First-principles data

1. Sc<sub>5</sub>Mg<sub>4</sub>Al [P4/mmm]: r²SCAN color coordinate L* 80, CIELAB red-green coordinate a* 0.00, CIELAB b* 0.00, chroma (C*<sub>ab</sub>) 0.00
2. Cu<sub>3</sub>AsO<sub>4</sub> [P-43m]: r²SCAN color coordinate L* 49, CIELAB red-green coordinate a* -7, CIELAB b* 3, chroma (C*<sub>ab</sub>) 8
3. Mg<sub>3</sub>Au<sub>12</sub>In [P4/mmm]: r²SCAN color coordinate L* 84, CIELAB red-green coordinate a* 7, CIELAB b* 6, chroma (C*<sub>ab</sub>) 9
4. Sc2FeB6 [Pbam]: r²SCAN color coordinate L* 75, CIELAB red-green coordinate a* -1, CIELAB b* 1, chroma (C*<sub>ab</sub>) 2
5. lacunar spinel GaV<sub>4</sub>Se<sub>8</sub> [F-43m]: r²SCAN color coordinate L* 70, CIELAB red-green coordinate a* -3, CIELAB b* 3, chroma (C*<sub>ab</sub>) 4
6. RhPt3 [Pm-3m]: r²SCAN color coordinate L* 89, CIELAB red-green coordinate a* 0.00, CIELAB b* 2, chroma (C*<sub>ab</sub>) 2
7. ZrNbCo [Fddd]: r²SCAN color coordinate L* 81, CIELAB red-green coordinate a* 0.00, CIELAB b* 2, chroma (C*<sub>ab</sub>) 2
8. Sr<sub>3</sub>Mg<sub>5</sub>Zn<sub>6</sub> [Immm]: r²SCAN color coordinate L* 84, CIELAB red-green coordinate a* -1, CIELAB b* 3, chroma (C*<sub>ab</sub>) 3
9. Zr<sub>2</sub>SbSe<sub>2</sub> [R-3m]: r2SCAN+rVV10 color coordinate L* 68, CIELAB red-green coordinate a* -1, CIELAB b* 1, chroma (C*<sub>ab</sub>) 2
10. HfTiCoCu [F-43m]: r²SCAN color coordinate L* 72, CIELAB red-green coordinate a* 1, CIELAB b* 9, chroma (C*<sub>ab</sub>) 9
11. Sc<sub>4</sub>Au<sub>5</sub>Al [P4/mmm]: r²SCAN color coordinate L* 76, CIELAB red-green coordinate a* 4, CIELAB b* 14, chroma (C*<sub>ab</sub>) 14
12. TaMnIrPt [Pmmm]: r²SCAN color coordinate L* 79, CIELAB red-green coordinate a* -2, CIELAB b* -3, chroma (C*<sub>ab</sub>) 4
13. AgZnGa<sub>4</sub> [P2/c]: r²SCAN color coordinate L* 92, CIELAB red-green coordinate a* 0.00, CIELAB b* -1, chroma (C*<sub>ab</sub>) 1
14. Th2CuC2 [I4/mmm]: r²SCAN color coordinate L* 69, CIELAB red-green coordinate a* 3, CIELAB b* 1, chroma (C*<sub>ab</sub>) 3
15. hexagonal ZrPt<sub>3</sub>: r²SCAN color coordinate L* 79, CIELAB red-green coordinate a* 2, CIELAB b* -2, chroma (C*<sub>ab</sub>) 3
16. anti-ThCr2Si2-type Ce<sub>2</sub>BiO<sub>2</sub>: r²SCAN color coordinate L* 61, CIELAB red-green coordinate a* -3, CIELAB b* 5, chroma (C*<sub>ab</sub>) 6
17. Ni5CuSi3 [P63/mcm]: r²SCAN color coordinate L* 72, CIELAB red-green coordinate a* 0.00, CIELAB b* 4, chroma (C*<sub>ab</sub>) 4
18. ZrCoSn [F-43m]: r²SCAN color coordinate L* 73, CIELAB red-green coordinate a* 0.00, CIELAB b* 0.00, chroma (C*<sub>ab</sub>) 0.00
19. Zr<sub>4</sub>CN [I4<sub>1</sub>md]: r²SCAN color coordinate L* 70, CIELAB red-green coordinate a* 2, CIELAB b* 2, chroma (C*<sub>ab</sub>) 3
20. Sn4Sb2AsSe [Fmm2]: r2SCAN+rVV10 color coordinate L* 86, CIELAB red-green coordinate a* -1, CIELAB b* -1, chroma (C*<sub>ab</sub>) 2
21. La2Ir3CuGe4 [P-4m2]: r²SCAN color coordinate L* 74, CIELAB red-green coordinate a* 3, CIELAB b* 9, chroma (C*<sub>ab</sub>) 10
22. Ca<sub>2</sub>Rh<sub>3</sub>IrGe<sub>4</sub> [P-4m2]: r²SCAN color coordinate L* 73, CIELAB red-green coordinate a* 2, CIELAB b* 6, chroma (C*<sub>ab</sub>) 7
23. NbCuGe [P4/nmm]: r²SCAN color coordinate L* 76, CIELAB red-green coordinate a* 2, CIELAB b* -1, chroma (C*<sub>ab</sub>) 2
24. Fe3Pd2Pt [Cmmm]: r²SCAN color coordinate L* 82, CIELAB red-green coordinate a* 0.00, CIELAB b* 3, chroma (C*<sub>ab</sub>) 3
25. MgPd<sub>2</sub>Bi [P4/mmm]: r²SCAN color coordinate L* 83, CIELAB red-green coordinate a* 0.00, CIELAB b* 7, chroma (C*<sub>ab</sub>) 7
26. Ca<sub>3</sub>PtGa<sub>3</sub> [C2/m]: r²SCAN color coordinate L* 79, CIELAB red-green coordinate a* 0.00, CIELAB b* 10, chroma (C*<sub>ab</sub>) 10
27. Mg3Pd2Ga4 [C2/m]: r²SCAN color coordinate L* 84, CIELAB red-green coordinate a* 0.00, CIELAB b* -2, chroma (C*<sub>ab</sub>) 2
28. FeNb<sub>3</sub>S<sub>6</sub> [P6<sub>3</sub>22]: r²SCAN color coordinate L* 67, CIELAB red-green coordinate a* -2, CIELAB b* -3, chroma (C*<sub>ab</sub>) 4
29. Sc<sub>2</sub>CuGa<sub>2</sub> [P4/mbm]: r²SCAN color coordinate L* 76, CIELAB red-green coordinate a* 0.00, CIELAB b* -1, chroma (C*<sub>ab</sub>) 1
30. Y<sub>2</sub>NiZn<sub>5</sub> [Cmcm]: r²SCAN color coordinate L* 84, CIELAB red-green coordinate a* -2, CIELAB b* 9, chroma (C*<sub>ab</sub>) 9
31. Cu<sub>5</sub>AgAu<sub>4</sub> [Pmmm]: r²SCAN color coordinate L* 84, CIELAB red-green coordinate a* 1, CIELAB b* 12, chroma (C*<sub>ab</sub>) 12
32. TiMnFeGa [F-43m]: r²SCAN color coordinate L* 75, CIELAB red-green coordinate a* 6, CIELAB b* 1, chroma (C*<sub>ab</sub>) 7